DFT results

r²SCAN run on BaSr2Sc2O6 in I4/mmm, tetragonal finished: unit cell volume (Z = 2) = 347.2 Å³, volume per atom = 15.78 Å³
PET-OMat-S (machine-learned potential) run on Mg2Cd3S4Te in R3m, rhombohedral finished: unit cell volume (hexagonal axes) = 809.6 Å³, number of formula units Z = 3, volume per atom = 26.99 Å³
r2SCAN+rVV10 run on uranyl hydroxide in Pbca, orthorhombic finished: unit cell volume = 341.6 Å³, number of formula units Z = 4, volume per atom = 12.20 Å³
PBE+U run on Mn4Co3O8 in C2/m, monoclinic finished: unit cell volume = 329.7 Å³, number of formula units Z = 2
r2SCAN+rVV10 run on Ca2(O2)F2 in C2/m, monoclinic finished: unit cell volume = 152.5 Å³, number of formula units Z = 2
MACE-MPA-0 (machine-learned potential) run on zinc germanate in I-42d, tetragonal finished: unit cell volume (Z = 4) = 354.1 Å³
r²SCAN run on Zr2SbO2 in Fmmm finished: unit cell volume = 316.3 Å³, number of atoms in the cell = 20
r²SCAN run on Bi2MgTiO6 in R3 finished: unit cell volume (hexagonal axes, 30 atoms) = 378.3 Å³, volume per atom = 12.61 Å³
r²SCAN run on BaPdAu2 in R-3m finished: unit cell volume (hexagonal axes, 12 atoms) = 307.3 Å³
r²SCAN run on tungsten finished: unit cell volume = 31.82 Å³, number of atoms in the cell = 2, volume per atom = 15.91 Å³
r²SCAN run on Ba3Mo2As4 in Cmmm, orthorhombic finished: unit cell volume (54 atoms) = 1585 Å³, volume per atom = 29.35 Å³
r²SCAN run on BaSr2Ca in Pmmm finished: unit cell volume = 220.9 Å³, number of formula units Z = 1
r²SCAN run on LaNi9Zn2 in P4/mbm, tetragonal finished: unit cell volume (Z = 2) = 308.2 Å³
LAK run on PbPtN in P4_2/mmc, tetragonal finished: unit cell volume = 123.8 Å³, number of atoms in the cell = 6
r2SCAN+U run on Ag6NiF12 in R-3, rhombohedral finished: unit cell volume (hexagonal axes, Z = 3) = 804.3 Å³
r2SCAN+U run on LiMnWF6 in P-421m finished: unit cell volume (18 atoms) = 226.1 Å³, volume per atom = 12.56 Å³